First-principles data

Compound & Space group & Functional & Result \\
\hline
copper chromium disulfide & P-3m1 & PET-OMat-S (machine-learned potential) & volume of the unit cell 60.86 Å³; number of atoms in the cell 4 \\
CaYCd2 & Fm-3m & r²SCAN & volume of the unit cell (16 atoms) 425.6 Å³; volume per atom 26.60 Å³ \\